Simulation summary

La3RuIn (space group Fmmm, #69) by PBEsol => cell volume V 1090 Å³, number of atoms in the cell 40, volume per atom 27.25 Å³
alpha-cristobalite-like carbon dioxide by LDA => unit cell volume (12 atoms) 87.86 Å³
La3Ti3Al2C2 (space group Fmmm, #69) by r2SCAN => unit-cell volume (Z = 4) 838.3 Å³
DyPtGa (space group Pnma) by r2SCAN => cell volume V 231.5 Å³, number of formula units Z 4
YNiSi2 (space group Cmcm, #63) by r2SCAN => cell volume (Z = 4) 258.2 Å³, volume per atom 16.14 Å³
SnSb7 (space group R3m, #160) by SCAN => volume of the unit cell (hexagonal axes, Z = 3) 706.1 Å³
K2Ti5O10 (space group Cmcm, #63) by SCAN => unit cell volume (68 atoms) 975.1 Å³
CsErO2 (space group R-3m, #166) by MACE-MPA-0 (machine-learned potential) => cell volume (hexagonal axes) 221.9 Å³, number of atoms in the cell 12, volume per atom 18.49 Å³
Ba2La2Cu2S4TeSe (space group Amm2, #38) by vdW-DF2 => unit cell volume 730.3 Å³, number of formula units Z 2
GaAl2N3 (space group P-3m1) by PET-OMat-S (machine-learned potential) => unit-cell volume (12 atoms) 106.2 Å³
W2Co3NiSi6 (space group R3m, #160) by MACE-MPA-0 (machine-learned potential) => cell volume (hexagonal axes) 492.3 Å³, number of formula units Z 3
AlBN2 (space group R3m, #160) by LDA => unit cell volume (hexagonal axes, 12 atoms) 96.06 Å³
RbBaHgAs (space group F-43m, #216) by r²SCAN+D3(BJ) => unit-cell volume (Z = 4) 531.2 Å³
vacancy-ordered double perovskite cesium hexaiodoplatinate by PBEsol => volume of the conventional unit cell (36 atoms) 1437 Å³
AgAsSeS (space group R3m, #160) by HSE06 => volume of the conventional unit cell (hexagonal axes) 242.3 Å³, number of atoms in the cell 12
Lu2NbVO8 (space group C2, #5) by PET-MAD-S 1.6 (machine-learned potential) (remark: doubtful) => unit cell volume 279.0 Å³, number of atoms in the cell 24
Sr2CoPO6 (space group Fm-3m, #225) by r2SCAN => unit cell volume 422.6 Å³, number of formula units Z 4
LaYO4 (space group P1) by PET-OMAD-S+D3(BJ) (machine-learned potential) => volume of the conventional unit cell (12 atoms) 167.3 Å³
In2MoS2 (space group P63/mmc, #194) by rVV10 => volume of the conventional unit cell (Z = 2) 229.2 Å³, volume per atom 22.92 Å³
Gd2Si2O7 (space group C2/m) by MS1 => cell volume (Z = 2) 298.0 Å³
SiSn (space group R-3m, #166) by LDA => conventional cell volume (hexagonal axes) 314.3 Å³, number of formula units Z 6, volume per atom 26.19 Å³
Er2MgZr (space group Fm-3m, #225) by r2SCAN => unit cell volume (Z = 4) 427.4 Å³
B1 lead(II) telluride by CHGNet 0.3.0 (machine-learned potential) => unit cell volume (8 atoms) 284.2 Å³, volume per atom 35.52 Å³
Ru2Pt2PdMn2Ni (space group C2/m, #12) by PET-OMat-S (machine-learned potential) => unit-cell volume 222.9 Å³, number of formula units Z 2, volume per atom 13.93 Å³